At the PBEsol level, Sn₂AlNbO₆ [Pmm2] (remark: doubtful: it relaxed to a cell whose proportions differ from the given one's by over 8%) shows a hole effective mass (harmonic mean over directions) of 0.429 m₀.
According to r2SCAN, LiAlSiS₄ [I4̄] (remark: doubtful) has a hole effective mass (harmonic mean over directions) of 1.580 m₀.
According to LAK, PbAlBHfSe₆ [R3] has a hole effective mass (harmonic mean over directions) of 0.754 m₀.
At the r2SCAN level, RbBrF [I4/mmm] shows a hole effective mass (harmonic mean over directions) of 2.158 m₀.
According to LDA (VWN), VIrGe [F4̄3m] (remark: doubtful: the gap is so narrow that the bands may be inverted) has a hole effective mass (harmonic mean over directions) of 0.875 m₀.
According to AM05+U, Cu₂GeSn₃O₆ [Cm] has a hole effective mass (harmonic mean over directions) of 0.821 m₀.
According to r²SCAN+D3(BJ), CsGeO₆Cl [P312] (+0.8% uniaxial strain along [11-20]) (remark: doubtful) has a hole effective mass (harmonic mean over directions) of 5.630 m₀.
At the r2SCAN level, Cs2NaAlBr5F [I4mm] (remark: doubtful) shows a hole effective mass (harmonic mean over directions) of 1.046 m₀.
At the LDA level, SrLiN [I4mm] shows a hole effective mass (harmonic mean over directions) of 0.720 m₀.
According to PBEsol+D3(BJ), NaSr₂O₆I [R3̄] (remark: doubtful) has a hole effective mass (harmonic mean over directions) of 2.437 m₀.
At the LDA level, C₁₀H₂₄P₂O₄ [C2/m] (remark: doubtful) shows a hole effective mass (harmonic mean over directions) of 2.616 m₀.
According to N12, Zn₂ZrTiO₆ [R3] has a hole effective mass (harmonic mean over directions) of 2.414 m₀.
At the LDA level, Cs2HOCl [P21/m] (remark: doubtful) shows a hole effective mass (harmonic mean over directions) of 3.641 m₀.
At the PBEsol level, Pb₃CdSe₂Te₂ [R3̄m] (+1.5% biaxial strain in the (11-20) plane, other dimensions held) shows a hole effective mass (harmonic mean over directions) of 0.395 m₀, an E(ε) − E(0) of 4.263 meV/atom and a ⟨σ∥⟩ (tension positive) of 1.579 GPa.
According to r²SCAN+SOC, Ag2MgSnCl6 [R3] has a hole effective mass (harmonic mean over directions) of 1.856 m₀.
At the WC level, NaLiZnS2 [P3m1] (-0.75% biaxial strain in the (0001) plane) shows a hole effective mass (harmonic mean over directions) of 0.692 m₀.
According to HLE16, Ba₂AgAs [R3̄m] (remark: doubtful) has a hole effective mass (harmonic mean over directions) of 1.348 m₀.
According to r²SCAN+rVV10, Sn2ZnO3 [P21/m] has a hole effective mass (harmonic mean over directions) of 0.747 m₀.
According to LDA, ordered SrTe₀.₂₅Se₀.₇₅ [I4/mmm] has a hole effective mass (harmonic mean over directions) of 0.378 m₀.
At the r²SCAN-L level, mercuric oxide (HgO) [P3₂21] (remark: doubtful) shows a hole effective mass (harmonic mean over directions) of 2.019 m₀.
At the rev-vdW-DF2 level, copper(I) dicyanamide (CuC₂N₃) [Cmcm] (remark: doubtful) shows a hole effective mass (harmonic mean over directions) of 1.089 m₀.
According to rVV10, C12H8AgN5O3 [C2] (at 3 GPa) (remark: doubtful) has a hole effective mass (harmonic mean over directions) of 3.644 m₀.
According to HSE06, ZrTiGe2O8 [I-4] (remark: doubtful) has a hole effective mass (harmonic mean over directions) of 1.232 m₀.
At the HSE06 level, RaAs2O6 [P-31m] (remark: doubtful) shows a hole effective mass (harmonic mean over directions) of 1.784 m₀.
According to PBEsol+U, Mg₃ZnHg₂S₄Se₂ [P1] has a hole effective mass (harmonic mean over directions) of 0.440 m₀.
At the r2SCAN level, CsKSnF₆ [P312] (remark: doubtful) shows a hole effective mass (harmonic mean over directions) of 4.039 m₀.
At the PBEsol level, Li2AlInSe4 [I-4] shows a hole effective mass (harmonic mean over directions) of 0.579 m₀, a Hill-averaged shear modulus GH of 15.04 GPa, a polycrystalline Young's modulus (Hill) of 39.62 GPa, a stiffness matrix element C11 of 48.22 GPa and a stiffness matrix element C12 of 25.86 GPa.
According to LDA, C₁₀H₂F₄O₂Te [P1̄] (remark: doubtful) has a hole effective mass (harmonic mean over directions) of 6.142 m₀.
According to HSE06+D3, C₂ClNO [P1̄] (at 0.5 GPa) (remark: doubtful) has a hole effective mass (harmonic mean over directions) of 4.849 m₀.
According to PBEsol, BaSrPb₂S₄ [P2/m] (remark: doubtful) has a hole effective mass (harmonic mean over directions) of 0.349 m₀.
According to PBEsol+SOC, Li₂BaSnTe₂Se₂ [Fmm2] has a hole effective mass (harmonic mean over directions) of 0.577 m₀.
According to TASK, V₂Se₃SH₂ [R3m] has a hole effective mass (harmonic mean over directions) of 1.259 m₀.